First-principles data

LiPdIn2 intermetallic [Fm-3m, cubic] / DFT (PBEsol) / cell volume V (16 atoms): 276.3 Å³
K4Cd2CS2 [P4/mmm] / r2SCAN meta-GGA / cell volume V (Z = 1): 240.6 Å³
Hf2InC MAX phase [P63/mmc] / SevenNet-l3i5 (machine-learned potential) / cell volume V: 143.3 Å³ / number of atoms in the cell: 8 / volume per atom: 17.91 Å³
iron nickel germanide (FeNi2Ge2) [Cm, monoclinic] / r2SCAN meta-GGA / cell volume V (20 atoms): 266.6 Å³
CoNi7Al8 intermetallic [Pmmm, orthorhombic] / DFT (PBE) / cell volume V (16 atoms): 192.8 Å³ / volume per atom: 12.05 Å³
MgLaSc2Pt2 [C2/m] / DFT (PBEsol) / cell volume V (Z = 2): 254.6 Å³ / volume per atom: 21.22 Å³
CaCo6Sb3As [P-6m2, hexagonal] / DFT (PBE) / cell volume V (Z = 1): 169.6 Å³
Ca4H5F3 [P-43m] / DFT-LDA / cell volume V (Z = 1): 149.4 Å³
praseodymium aluminum oxide (PrAl22O34) [P1, triclinic] / r2SCAN meta-GGA / cell volume V: 611.0 Å³ / number of atoms in the cell: 57 / volume per atom: 10.72 Å³
MgHfBi intermetallic [P4/nmm, tetragonal] / r2SCAN meta-GGA / cell volume V: 143.4 Å³ / number of atoms in the cell: 6 / volume per atom: 23.90 Å³
Al6P4SbAs [Pm] / GFN1-xTB (tight binding) / cell volume V (Z = 1): 262.8 Å³
AgH2N [P-42_1m, tetragonal] / r²SCAN+D3(BJ) / cell volume V: 72.78 Å³ / number of formula units Z: 2
Ta4Si3 [I4/mcm] / r2SCAN meta-GGA / cell volume V (Z = 20): 2178 Å³
TlBiI4 [Cmmm] / PET-OMAD-S (machine-learned potential) / cell volume V (Z = 2): 554.4 Å³ / volume per atom: 46.20 Å³
tantalum tungsten molybdenum phosphide (Ta2WMo3P2) [Fmm2, orthorhombic] / DFT (PBEsol) / cell volume V (64 atoms): 945.9 Å³
In4GaSb5 [Imm2] / DFT (PBEsol) / cell volume V: 661.4 Å³ / number of atoms in the cell: 20 / volume per atom: 33.07 Å³
Hf2ZrPt [P4/mmm] / DFT-LDA / cell volume V: 76.09 Å³ / number of atoms in the cell: 4
iron sulfide (Fe3S) [I-4, tetragonal] / r2SCAN meta-GGA / cell volume V (32 atoms): 392.6 Å³
Ca(O2)Cl2 [C2/m, monoclinic] / r²SCAN+rVV10 / cell volume V: 235.4 Å³ / number of atoms in the cell: 10
Fe3Si [Fm-3m] / rev-vdW-DF2 / cell volume V: 173.0 Å³ / number of formula units Z: 4 / volume per atom: 10.81 Å³
AgHgPS4 [Pc, monoclinic] / r2SCAN meta-GGA / cell volume V (Z = 2): 312.6 Å³
BaBiPO6 [P312, trigonal] / r2SCAN meta-GGA / cell volume V: 131.6 Å³ / number of formula units Z: 1
RuNiAg2 intermetallic [P4/mmm, tetragonal] / DFT (PBE) / cell volume V (Z = 1): 60.28 Å³ / volume per atom: 15.07 Å³
zinc silver sulfide (Zn2AgS4) [Fd-3m, cubic] / DFT (PBEsol) / cell volume V (Z = 8): 1047 Å³